Mn₂Zn₂Sn₂AgCuSe₈ in C2, No. 5
functional: PBEsol+DMFT
largest lasting moment of a d shell in the paramagnet: 4.319 μB
largest instantaneous moment of a d shell: 4.377 μB

LiRuPb2O6 in I4/m
functional: PBEsol+DMFT
largest lasting moment of a d shell in the paramagnet: 0.431 μB
largest instantaneous moment of a d shell: 1.727 μB
mass enhancement of the quasiparticles: 1.254

MnCoCaGe₂ in I4̄m2, No. 119, (100) face, 5.9 Å thick
functional: PBEsol+DMFT
largest lasting moment of a d shell in the paramagnet: 3.287 μB
largest instantaneous moment of a d shell: 3.469 μB

RuLa₂LiO₆ in P2₁/c, No. 14, biaxial ε∥ = -1.2%, (001) plane
functional: PBEsol+DMFT
largest lasting moment of a d shell in the paramagnet: 2.310 μB
largest instantaneous moment of a d shell: 2.636 μB

CuAsSe₄ in C2/c, No. 15
functional: PBEsol+DMFT
largest lasting moment of a d shell in the paramagnet: 0.011 μB
largest instantaneous moment of a d shell: 0.516 μB
mass enhancement of the quasiparticles: 1.006

Nb₂SiC in P6₃/mmc, No. 194, biaxial ε∥ = +1%, (0001) plane
functional: PBEsol+DMFT
largest lasting moment of a d shell in the paramagnet: 0.059 μB
largest instantaneous moment of a d shell: 1.687 μB
mass enhancement of the quasiparticles: 1.060

C15 Cr₂Nb in Fd3̄m, No. 227, Ag_{Nb} defect, 1/8 substitution
functional: PBEsol+DMFT
largest lasting moment of a d shell in the paramagnet: 0.242 μB
largest instantaneous moment of a d shell: 2.021 μB

FeSrSb₂O₆ in R3, No. 146
functional: PBEsol+DMFT
largest lasting moment of a d shell in the paramagnet: 3.834 μB
largest instantaneous moment of a d shell: 3.859 μB

RhIrMn₃Te₈ in Cm, No. 8, P = 4 GPa
functional: PBEsol+DMFT
largest lasting moment of a d shell in the paramagnet: 3.240 μB
largest instantaneous moment of a d shell: 3.426 μB

Mn₄CaGe₆ in I4̄2m, No. 121, (001) face, 8.7 Å thick
functional: PBEsol+DMFT
largest lasting moment of a d shell in the paramagnet: 2.154 μB
largest instantaneous moment of a d shell: 2.748 μB

MnIn₃Mg₂S₈ in R3̄m, No. 166, P = 0.5 GPa
functional: PBEsol+DMFT
largest lasting moment of a d shell in the paramagnet: 3.976 μB
largest instantaneous moment of a d shell: 4.100 μB

Ti2Au4Ni2B in I4/mmm
functional: PBEsol+DMFT
largest lasting moment of a d shell in the paramagnet: 0.747 μB
largest instantaneous moment of a d shell: 1.769 μB
mass enhancement of the quasiparticles: 1.588

MoVS2Se2 in P3m1
functional: PBEsol+DMFT
largest lasting moment of a d shell in the paramagnet: 0.526 μB
largest instantaneous moment of a d shell: 1.846 μB
mass enhancement of the quasiparticles: 1.491

ZnNi₇ in Fm3̄m, No. 225, Pt_{Ni} defect (next to 12 Ni), 1/28 substitution
functional: PBEsol+DMFT
largest lasting moment of a d shell in the paramagnet: 0.264 μB
largest instantaneous moment of a d shell: 1.043 μB

V₂CoBaAgNaO₈ in P3m1, No. 156
functional: PBEsol+DMFT
largest lasting moment of a d shell in the paramagnet: 2.783 μB
largest instantaneous moment of a d shell: 2.833 μB

GaIr₂Ti in I4/mmm, No. 139
functional: PBEsol+DMFT
largest lasting moment of a d shell in the paramagnet: 0.017 μB
largest instantaneous moment of a d shell: 1.504 μB
mass enhancement of the quasiparticles: 1.042

AlAg₆Co in P4/mmm, No. 123, biaxial ε∥ = +0.75%, (001) plane
functional: PBEsol+DMFT
largest lasting moment of a d shell in the paramagnet: 1.701 μB
largest instantaneous moment of a d shell: 1.874 μB

MnTi₄Se₈ in F4̄3m, No. 216, (001) face, 15.5 Å thick
functional: PBEsol+DMFT
largest lasting moment of a d shell in the paramagnet: 4.344 μB
largest instantaneous moment of a d shell: 4.404 μB

V₂W₂STe₇ in P3m1, No. 156
functional: PBEsol+DMFT
largest lasting moment of a d shell in the paramagnet: 0.797 μB
largest instantaneous moment of a d shell: 2.023 μB
mass enhancement of the quasiparticles: 1.750

full-Heusler SnRu₂Zr
functional: PBEsol+DMFT
largest lasting moment of a d shell in the paramagnet: 0.000 μB
largest instantaneous moment of a d shell: 1.438 μB

InNiMg₅ in P4/mmm, No. 123
functional: PBEsol+DMFT
largest lasting moment of a d shell in the paramagnet: 0.029 μB
largest instantaneous moment of a d shell: 0.787 μB
mass enhancement of the quasiparticles: 1.031

Nb in Fd-3m
functional: PBEsol+DMFT
largest lasting moment of a d shell in the paramagnet: 0.103 μB
largest instantaneous moment of a d shell: 1.772 μB
mass enhancement of the quasiparticles: 1.106

Ni5SiAs in P4/mmm, -0.5% uniaxial strain along [001]
functional: PBEsol+DMFT
largest lasting moment of a d shell in the paramagnet: 0.062 μB
largest instantaneous moment of a d shell: 0.997 μB
mass enhancement of the quasiparticles: 1.329

AlCuCoTa in Pmm2, No. 25
functional: PBEsol+DMFT
largest lasting moment of a d shell in the paramagnet: 0.228 μB
largest instantaneous moment of a d shell: 1.429 μB

Ti6O in P-31c, +1% biaxial strain in the (0001) plane
functional: PBEsol+DMFT
largest lasting moment of a d shell in the paramagnet: 0.100 μB
largest instantaneous moment of a d shell: 1.652 μB
mass enhancement of the quasiparticles: 1.238

AgNiPd₆ in P4/mmm, No. 123, uniaxially strained by +0.5% along [001]
functional: PBEsol+DMFT
largest lasting moment of a d shell in the paramagnet: 0.862 μB
largest instantaneous moment of a d shell: 1.049 μB

FeSc₃C₃ in Cmcm, No. 63
functional: PBEsol+DMFT
largest lasting moment of a d shell in the paramagnet: 0.436 μB
largest instantaneous moment of a d shell: 1.745 μB

Pd3S2 in R32, (0001) surface, 10.3 Å film
functional: PBEsol+DMFT
largest lasting moment of a d shell in the paramagnet: 0.056 μB
largest instantaneous moment of a d shell: 0.875 μB
mass enhancement of the quasiparticles: 1.105

L12 Co₃Ti, biaxial ε∥ = -0.75%, (001) plane
functional: PBEsol+DMFT
largest lasting moment of a d shell in the paramagnet: 0.379 μB
largest instantaneous moment of a d shell: 1.616 μB
mass enhancement of the quasiparticles: 1.684

In₃Pd₄Co in P2/m, No. 10, biaxial ε∥ = +0.8%, (001) plane
functional: PBEsol+DMFT
largest lasting moment of a d shell in the paramagnet: 1.457 μB
largest instantaneous moment of a d shell: 1.763 μB
mass enhancement of the quasiparticles: 4.644

GaSc₃, (101̄0) slab, ≈11 Å thick, Sc → Ti substitution at the outermost Sc sites
functional: PBEsol+DMFT
largest lasting moment of a d shell in the paramagnet: 0.788 μB
largest instantaneous moment of a d shell: 1.837 μB
mass enhancement of the quasiparticles: 1.381

Co4PtAl5 in P4/mmm
functional: PBEsol+DMFT
largest lasting moment of a d shell in the paramagnet: 0.145 μB
largest instantaneous moment of a d shell: 1.318 μB
mass enhancement of the quasiparticles: 1.327